DFT results

r2SCAN gives Mg3Ti2B2O4 (R-3m, no. 166) a density of 4.19 g/cm³, a cohesive energy of 5.88 eV/atom and a states at Fermi level of 0.145 per eV per atom.
MACE-MPA-0+D3(BJ) (machine-learned potential) predicts that a 2D slab of PtSiSe2TeS (Cm, no. 8) (N = 2 layers) has a cleavage energy of 0.50 J/m².
Experiment gives Hf2Cu (I4/mmm) a = 3.164, c = 11.153 Å (C11b). PBEsol predicts that MoSi2-type Hf2Cu (I4/mmm, no. 139) has a lattice constant a of 3.140 Å, a lattice constant c of 11.00 Å, a density of 12.88 g/cm³ and a mean distance to the nearest neighbour of 2.804 Å.
LDA predicts that boron nitride (BN) (Fmm2, no. 42) ((010) plane strained biaxially by -3%) has an energy relative to the unstrained cell of 61.22 meV/atom and a mean in-plane stress, positive in tension of -39.43 GPa.
r2SCAN gives magnesium titanium niobium sulfide (MgTiNb2S6) (R-3, no. 148) a density of 3.95 g/cm³, an energy above competing phases of 120 meV/atom, a cohesive energy of 5.07 eV/atom and a states at Fermi level of 0.54 per eV per atom.
r2SCAN gives europium beryllium chloride (EuBeCl4) (I4_1/a, no. 88) a largest atomic moment of 6.90 μB, a magnetisation of 0.59 T and a lead of parallel spins over the best other order of 0.0 meV per magnetic atom.
PBEsol predicts that AlNiBN (P4/nmm) (remark: without LO-TO splitting) has a highest zone-center phonon of 1374 cm⁻¹.
harmonic phonons (r2SCAN+U, with PBEsol+U's Born charges) predicts that lithium vanadium oxide (Li2VO3) (C2/m, no. 12) has a lowest optical phonon at Γ (negative if imaginary) by r2SCAN+U of 170 cm⁻¹, a highest phonon at Γ without the LO shift by r2SCAN+U of 666 cm⁻¹, a lowest phonon among the waves that double the cell (negative if imaginary) by r2SCAN+U of 96 cm⁻¹, a most imaginary phonon (negative, or 0 if there is none) by r2SCAN+U of 0 cm⁻¹, a top of the phonon spectrum by r2SCAN+U of 789 cm⁻¹ and a mean phonon frequency by r2SCAN+U of 393 cm⁻¹.